Calculated properties

We ran hybrid DFT (HSE06) on TiCu$_2$Pt [P4mm] and found that its calculated energy gap is 0.00 eV.

We ran hybrid DFT (HSE06) on Ba$_4$YFe$_3$O$_{12}$ [P$\bar{1}$] and found that its calculated energy gap is 1.78 eV.